First-principles data

Formula & Space group & Theory & Remark & Result \\
\hline
KBa$_{3}$Bi$_{4}$O$_{12}$ & Pmm2 & r2SCAN meta-GGA & - & cell volume V (20 atoms) 322.0 Å³ \\
W$_{2}$MnPtNi$_{2}$ & P4mm & r2SCAN meta-GGA & not the ground state & unit cell volume (Z = 1) 81.77 Å³ \\